Cu3NbSe2S2 (space group Cmm2) by r²SCAN => me* (DOS) 2.0 m₀, effective density of states at the conduction band edge at 300 K 7.4e+19 cm^-3, energy of the next conduction band above the lowest one 0.50 eV, effective mass of holes 0.90 m₀, hole density-of-states effective mass 1.2 m₀, hole effective density of states (Nv) at 300 K 3.3e+19 cm^-3
Nb2Ni3Se8 (space group Pbam) by r²SCAN => calculated band gap 0.40 eV
MgNi3Rh3P4 (space group P-6m2) by r²SCAN => bulk modulus 203 GPa
ZrNi2Zn3 (space group P6/mmm) by PBEsol (remark: doubtful: two programs disagree under PBEsol) => lowest Γ-point phonon frequency excluding acoustic modes (imaginary reported as negative) 35.71 cm^-1
Rb2Cu2TiS4 (space group P42/mcm), (100) surface plane, terminated by a half layer of Cu, with Rb beneath by r²SCAN => outward displacement of the outermost Cu atoms relative to the slab centre -0.34 Å
Ba6Ru2ON6 (space group R-3) by r²SCAN => average self-force constant of Ba 74 N/m, average self-force constant of Ru 294 N/m, average self-force constant of O 67 N/m, average self-force constant of N 131 N/m
InTaVO6 (space group C2/c) by r2SCAN+U => average spin moment per V atom including induced moments 1 μ_B
bilayer with Bi2Te3 on top of ZrSe3 by r2SCAN+rVV10 => adhesion energy 15.0 meV/Å², interlayer distance 3.59 Å, dipole-induced potential step at the interface 0.0243 eV
AuN2Te (space group P-1) by HSE06 with spin–orbit coupling => σ/τ in the direction of maximum conductivity at zero doping and T = 600 K 0.00063 ×10¹⁸ per Ω m s, σ/τ in the direction of maximum conductivity at zero doping and T = 900 K 0.037 ×10¹⁸ per Ω m s, undoped electrical conductivity over relaxation time along the second principal axis at 600 K 0.00021 ×10¹⁸ per Ω m s, undoped electrical conductivity over relaxation time along the second principal axis at 900 K 0.012 ×10¹⁸ per Ω m s
Rb2Pa2NpSe6 (space group C2/m) by r2SCAN+rVV10 => per-atom electron population of the occupied Np(5f) states 4.2, Np 5f-band center vs. VBM (occupied states) -1.52 eV, per-atom electron population of the occupied Se(4p) states 4.6, Se 4p-band center vs. VBM (occupied states) -3.67 eV
Al0.5625Ga0.4375As0.4375Sb0.5625/Hg0.25Mg0.75S0.875Te0.125 interface, coherently strained to (110)-oriented InP by HSE06 with spin–orbit coupling (remark: this method failed a lab check: barrier for electrons) => band offset CBM(Hg0.25Mg0.75S0.875Te0.125) − CBM(Al0.5625Ga0.4375As0.4375Sb0.5625) -0.674 eV
TlAgPuCl5 (space group C2/c) by r2SCAN+U => first-neighbor distance r(Ag–Cl) 2.57 Å, first-neighbor distance r(Pu–Cl) 2.71 Å, first-neighbor distance r(Tl–Cl) 3.15 Å
Sc3BSb (space group Pm-3m) by r²SCAN => first-neighbor distance r(Sc–B) 2.31 Å, first-neighbor distance r(Sc–Sb) 3.27 Å
PbFeO(BO3) (space group Pnma) by PBE => spin moment of iron 3.51 μ_B
LiTaO3 (space group R3c), Sn diffusing interstitially, rhombohedral, q = +2 by r²SCAN => migration barrier for 3D percolation 3.78 eV
orthorhombic CaTiO3 (space group Pnma), interstitial O by HSE06 (remark: By its imaginary polar vibration the perfect crystal would distort at 0 K, and these numbers are for the undistorted form) => (2+/0) level relative to the valence band maximum 1.07 eV, (2+/0) level's depth below the conduction band minimum 2.85 eV, (0/2-) level relative to the valence band maximum 2.76 eV, (0/2-) level's depth below the conduction band minimum 1.16 eV
BaAuAl (space group P213) by r²SCAN (remark: metallic, and in good metals electrons carry most of the heat) => B/G ratio 2.58, longitudinal elastic wave velocity (vl) 3.32 km s⁻¹, transverse speed of sound 1.68 km s⁻¹, average acoustic velocity 1.88 km s⁻¹, Debye temperature TD 183 K, lower limit of lattice thermal conductivity 0.40 W m-1 K-1
SrAg3Ga (space group I4mm) by r²SCAN => interband imaginary permittivity ε″ at 0.5 eV 72, interband imaginary permittivity ε″ at 0.75 eV 48, interband imaginary permittivity ε″ at 1 eV 32, interband imaginary permittivity ε″ at 1.25 eV 21, interband imaginary permittivity ε″ at 1.5 eV 20, interband imaginary permittivity ε″ at 2 eV 11
Be3ZnSe4 (space group P-43m), +1% biaxial strain in the (110) plane by r²SCAN => atomic volume 18.8 Å^3/atom
TiOF (space group P41212) by r2SCAN+U => E above hull 23 meV atom⁻¹, mass density 3.91 g/cm³ [experimental value: TiOF (rutile, P42/mnm): density = 4.22 g/cm³ (X-ray density, X-ray cell)]
C12H24B2F8Na5NdO21 (space group R32) by r2SCAN+rVV10 => me* (DOS) 14 m₀, effective density of states at the conduction band edge at 300 K 1.3e+21 cm^-3, energy of the next conduction band above the lowest one 0.12 eV, effective mass of holes 29 m₀, hole density-of-states effective mass 16 m₀, hole effective density of states (Nv) at 300 K 1.5e+21 cm^-3
amorphous 66.3ZnO·30.1SnO2·3.6Ga2O3 by r2SCAN with HSE06's shift (remark: a learned potential made the glass) => n at 633 nm 2.066
TlCuRhCl6 (space group C2) by r2SCAN+rVV10 => me* (DOS) 4.3 m₀, effective density of states at the conduction band edge at 300 K 2.2e+20 cm^-3, gap to the next-higher conduction band in the same spin channel 1.31 eV, exchange splitting between the conduction band minima of the two spin channels 1.25 eV, effective mass of holes 3.7 m₀, hole density-of-states effective mass 2.5 m₀
SrIr2O5 (space group Pbcm) by r2SCAN+rVV10 => mass density 9.82 g/cm³, energy relative to competing phases 45 meV atom⁻¹, cohesive energy Ec 5.44 eV/atom, DOS at EF 0.35 per eV per atom
LaPtZnAl2 (space group P4/nmm) by r²SCAN => elastic stiffness constant C11 151 GPa, elastic stiffness constant C12 54.1 GPa, elastic stiffness constant C13 80.6 GPa, elastic stiffness constant C33 145 GPa, elastic stiffness constant C44 47.0 GPa, elastic stiffness constant C66 25.5 GPa
Ag3AsS3(11-20)/PbS(100) heterojunction by r2SCAN+rVV10 with HSE06 band edges => band offset VBM(Ag3AsS3) − VBM(PbS) -0.450 eV
In2TeSe4 (space group I4/m), Ni on Te's site by r2SCAN+rVV10 with HSE06 band edges (remark: further charges may be stable) => emission bandwidth at 300 K for hole capture by a center of charge -1 0.30 eV
Zr2Pt2Ge (space group P4/mbm) by r²SCAN => unscreened plasma frequency 4.45 eV, √⟨v_F²⟩ 6.00 ×10⁵ m/s, resistivity–mean free path product (ρλ) 15.4 ×10⁻¹⁶ Ω m², ħω_p,min 3.29 eV, maximum plasma frequency 6.15 eV, ρλ product along the best axis 8.29 ×10⁻¹⁶ Ω m²
TlFe2S2 (space group Cmcm) by r²SCAN => largest on-site spin moment (sphere-integrated) 2.94 μ_B
HgAl2GeSb4 (space group I-4) by HSE06 => calculated band gap 0.32 eV
Y2Ir4Ge3Si (space group P-4m2) by r²SCAN => shear elastic modulus 54.1 GPa, modulus of elasticity in tension 147 GPa, ν 0.36, mass density 11.3 g/cm³, bulk modulus of elasticity 179 GPa, elastic anisotropy index Aᵁ 0.03
Na4ScNp3N8 (space group C2/m) by r²SCAN => D(EF) 0.037 per eV per atom